DFT results

- rhombohedral Bi: SevenNet-l3i5 (machine-learned potential) cell volume V (hexagonal axes, 6 atoms) 221.4 Å³
- Sr2GeN2 in No. 135: r2SCAN cell volume V 746.0 Å³, number of formula units Z 8
- Ga3Lu in No. 221: PBE cell volume V (Z = 1) 75.30 Å³, volume per atom 18.82 Å³
- La2SeSO6Cl2 in No. 6: LDA cell volume V (Z = 1) 262.4 Å³